Ca₂Au₃As (Fmmm); r2SCAN; plasma energy ħω_p: 3.46 eV; RMS Fermi velocity: 5.68 ×10⁵ m/s; ρλ: 26.9 ×10⁻¹⁶ Ω m²; smallest intraband plasma frequency: 1.28 eV; ωp,max: 4.26 eV; resistivity–mean free path product along the best axis: 17.2 ×10⁻¹⁶ Ω m²
Rb₂AgInCl₆ double perovskite; r2SCAN; ρ: 3.566 g/cm3; mean nearest-neighbour distance: 2.772 Å; lattice parameter a: 10.41 Å; average of the 6 shortest interatomic distances from the In site: 2.525 Å
Mg0.754Zn0.246O (Fm-3m), random alloy; HSE06; calculated E_gap with SO coupling: 5.02 eV
Y2Co(SO4)2(TeO3)2 (P-1), neutral Co vacancy, Co-rich; r2SCAN+U; ΔM_net: -5 μ_B
(100) ZrAsS surface (Immm), 5.4-Å-thick slab; LDA; E_vac − EF: 3.89 eV
AgInSiS₄ (I4̄), 600 K; r2SCAN; median free path of the heat carriers: 26 nm; κ-weighted median phonon speed: 1.8 km s⁻¹; thermal-conductivity-weighted median phonon lifetime: 11 ps
Y6PdAu5 (Cmmm); r2SCAN; n(Y 4d) per atom summed over filled states: 2.1; occupied Y 4d band center relative to the Fermi level: -2.57 eV; n(Pd 4d) per atom summed over filled states: 9.3; occupied Pd 4d band center relative to the Fermi level: -3.17 eV; n(Au 5d) per atom summed over filled states: 9.6; occupied Au 5d band center relative to the Fermi level: -5.08 eV
Mg₂HgCdS₄ (I4̄2m), holes; r2SCAN + spin-orbit coupling; largest ratio of power factor to scattering time at 300 K with a thermopower of at least 100 μV/K in magnitude: 15 ×10¹⁰ W/(m K² s)